orthorhombic WOF3 (001) [P2_12_12_1], terminated by half a plane of F over W, from the bulk band edges; HSE06 hybrid DFT; surface ionisation energy 7.38 eV
trigonal CaAs2O6 [P-31m], temperature: 300; HSE06 hybrid DFT; κ_L along c at 300 K (HSE06, phonon BTE) 7.50 W/mK